Simulation summary

Mn2AgTe4 (space group Fd-3m) by PBE => net magnetic moment 6.93 μB per formula unit
Na4LuCrO5 (space group Cmcm) by r2SCAN (remark: another spin order may be lower) => net magnetic moment 3.00 μB per formula unit
CsScHfO4 (space group P2_1/m) by r2SCAN => net magnetic moment 0.00 μB per formula unit
Nd2ScNO3 (space group I4mm) by PBEsol+U+SOC (remark: another spin order may be lower) => net magnetic moment 5.90 μB per formula unit
FeIr4Zn2Sn (space group P4/mmm) by PBEsol => net magnetic moment 4.32 μB per formula unit
Sc16IrZnGa6Al8 (space group Fm-3m) by r2SCAN => net magnetic moment 0.00 μB per formula unit
hexagonal La2O3 (space group P-3m1) by HSE06 => net magnetic moment 0.00 μB per formula unit
GdTi2Ir2 (space group Fmmm) by HSE06 (remark: another spin order may be lower) => net magnetic moment 8.31 μB per formula unit
Co2VSi (space group Fm-3m) by PBE => net magnetic moment 2.95 μB per formula unit
SrCaSi2N4 (space group P222_1) by r2SCAN => net magnetic moment 0.00 μB per formula unit
Co2PdNi2 (space group R-3m) by PBEsol (remark: another spin order may be lower) => net magnetic moment 4.86 μB per formula unit
FeAg2 (space group Pnma) by LDA (remark: another spin order may be lower) => net magnetic moment 2.70 μB per formula unit
Zr2Fe3Ga (space group P6_3/mmc) by r2SCAN => net magnetic moment 0.00 μB per formula unit
HfNbB3 (space group Cmcm) by r2SCAN+rVV10 => net magnetic moment 0.00 μB per formula unit
NaSiN (space group R3m) by HSE06+D3 => net magnetic moment 0.00 μB per formula unit
CrOF (space group P4_2/m) by r2SCAN+U => net magnetic moment 3.0 μB per formula unit
LiFePO4 (space group R-3) by LAK (remark: not the ground state) => net magnetic moment 0.00 μB per formula unit
CoNi2Ag3Al6 (space group Pm) by HSE06 (remark: another spin order may be lower) => net magnetic moment 1.28 μB per formula unit
UAsS (space group P4/nmm) by PBEsol+SOC (remark: doubtful) => net magnetic moment 1.53 μB per formula unit
CeCuSi (space group P63/mmc) by PBEsol+U => net magnetic moment 0.86 μB per formula unit
BaYCuFeO5 (space group P4mm) by r2SCAN+U => net magnetic moment 0.00 μB per formula unit
FeTiAsSe2 (space group P2_1/m) by r2SCAN+rVV10 (remark: the magnetic order is undecided) => net magnetic moment 2.27 μB per formula unit
Rb3Lu2(AsO4)3 (space group C2/c) by r2SCAN => net magnetic moment 0.00 μB per formula unit
C4H16Cl4FeN2 (space group P21/c) by r2SCAN+D3(BJ) (remark: another spin order may be lower) => net magnetic moment 4.00 μB per formula unit